First-principles data

Q: What does revPBE give for Si₄Ge₃ [C2/m]?
A: The unit cell volume (14 atoms) is 284.3 Å³.

Task: estimate the PET-OMat-S (machine-learned potential) result for Nb3ZrBi2P2 [P3m1].
Answer: unit cell volume (8 atoms) 164.0 Å³

Q: What does r2SCAN+U+rVV10 give for Rb₂WBr₄F₂ [C2/m]?
A: The conventional cell volume is 490.7 Å³ and the number of atoms in the cell is 18.

Task: estimate the r2SCAN+rVV10 result for Cs₂LiAsBr₆ [Fm-3m].
Answer: volume of the conventional unit cell (Z = 4) 1244 Å³ and volume per atom 31.09 Å³

Q: What does DFT-LDA give for UPt2Sn [P63/mmc]?
A: The unit-cell volume is 165.1 Å³ and the number of atoms in the cell is 8.

Task: estimate the DFT-LDA result for zinc-blende ZnSe [F-43m].
Answer: unit-cell volume 172.3 Å³ and number of formula units Z 4

Q: What does PET-OMAD-S (machine-learned potential) give for Rb2ZrBr5Cl [I4mm]?
A: The unit cell volume (18 atoms) is 586.6 Å³ and the volume per atom is 32.59 Å³.

Q: What does DFT (r2SCAN) give for Y₅Ru₄Ga [P4/mmm]?
A: The conventional cell volume (10 atoms) is 202.2 Å³.

Task: estimate the DFT (r2SCAN) result for Ni₇Zn₉ [P4/mmm].
Answer: cell volume 189.1 Å³ and number of formula units Z 1

Q: What does PBE+D3 give for Nd₃Ga₃Ge₂O₁₀S₃ [P-62c]?
A: The volume of the unit cell is 647.2 Å³ and the number of atoms in the cell is 42.

Task: estimate the r2SCAN+rVV10 result for TiCo₂In [Fm-3m] (remark: doubtful).
Answer: cell volume 219.0 Å³, number of formula units Z 4 and volume per atom 13.69 Å³

Q: What does DFT (r2SCAN) give for Sc₆Co₂Zn [Immm]?
A: The volume of the unit cell is 695.9 Å³, the number of formula units Z is 4 and the volume per atom is 19.33 Å³.

Q: What does SevenNet-l3i5 (machine-learned potential) give for ZrCrPt₆ [P4/mmm]?
A: The unit cell volume is 127.5 Å³, the number of atoms in the cell is 8 and the volume per atom is 15.93 Å³.

Q: What does PET-MAD-S 1.6 (machine-learned potential) give for TiTaAgAl [Pmmm]?
A: The cell volume is 66.12 Å³, the number of atoms in the cell is 4 and the volume per atom is 16.53 Å³.

Task: estimate the DFT (r2SCAN) result for CsYTl₂I₆ [R3].
Answer: unit cell volume (hexagonal axes, Z = 3) 1519 Å³

Task: estimate the r2SCAN-L result for MgCdSe2 [Amm2].
Answer: volume of the unit cell 458.7 Å³ and number of atoms in the cell 16

Q: What does DFT (r2SCAN) give for Zr2Al4C5 [R-3m]?
A: The conventional cell volume (hexagonal axes, Z = 3) is 396.7 Å³ and the volume per atom is 12.02 Å³.

Task: estimate the DFT (r2SCAN) result for SrLaAl [Pnma].
Answer: unit cell volume 396.5 Å³, number of formula units Z 4 and volume per atom 33.04 Å³

Task: estimate the DFT (PBEsol) result for Nb3Ru3SnGeSi2 [Pm].
Answer: unit cell volume 168.1 Å³, number of formula units Z 1 and volume per atom 16.81 Å³

Task: estimate the optB86b-vdW result for RbAu(SeO₄)₂ [C2/m].
Answer: conventional cell volume (24 atoms) 375.8 Å³

Q: What does DFT (PBEsol) give for 2H-AlP?
A: The cell volume V is 81.87 Å³ and the number of formula units Z is 2.

Task: estimate the r2SCAN-L result for Mg₂HfO₄ [Pbam].
Answer: cell volume V (14 atoms) 157.0 Å³

Task: estimate the DFT (r2SCAN) result for LiBC₄O₈ [Pnma].
Answer: cell volume V (Z = 4) 633.9 Å³

Task: estimate the DFT (PBEsol) result for CsCl-type CoSi [Pm-3m].
Answer: unit cell volume 21.09 Å³ and number of formula units Z 1

Task: estimate the PBE+U result for Ruddlesden-Popper SrGd₂Al₂O₇.
Answer: volume of the unit cell 278.9 Å³, number of formula units Z 2 and volume per atom 11.62 Å³

Q: What does SevenNet-0 (machine-learned potential) give for Zr₂N [P4₂/mnm]?
A: The unit cell volume is 98.30 Å³ and the number of atoms in the cell is 6.

Q: What does MACE-MPA-0 (machine-learned potential) give for Ga₃BN₂P₂ [P3m1]?
A: The cell volume (Z = 1) is 111.0 Å³ and the volume per atom is 13.88 Å³.

Q: What does PBE+D3(BJ) give for ZnGeN₂ [P-6m2]?
A: The volume of the conventional unit cell is 51.71 Å³ and the number of atoms in the cell is 4.

Task: estimate the DFT (PBEsol) result for Mg₂SeS [P4/mmm].
Answer: volume of the unit cell 77.82 Å³, number of atoms in the cell 4 and volume per atom 19.45 Å³

Task: estimate the DFT (r2SCAN) result for BeCd₂Zn₂Te₅ [Imm2].
Answer: cell volume V 596.7 Å³ and number of atoms in the cell 20

Q: What does DFT (r2SCAN) give for PtNi2B [Cmcm]?
A: The cell volume is 167.0 Å³ and the number of formula units Z is 4.

Task: estimate the DFT (PBEsol) result for Ga8PAs4Sb3 [R3m].
Answer: cell volume V (hexagonal axes, 48 atoms) 1176 Å³